* Li6Sn2O7 in P-1: DFT (r2SCAN) occupation n_5s per Sn atom 0.6, tin 5s band centre (filled states only, valence band top at zero) -5.97 eV, occupation n_5p per Sn atom 0.9, tin 5p band centre (filled states only, valence band top at zero) -3.48 eV, occupation n_2p per O atom 5.2, oxygen 2p band centre (filled states only, valence band top at zero) -1.69 eV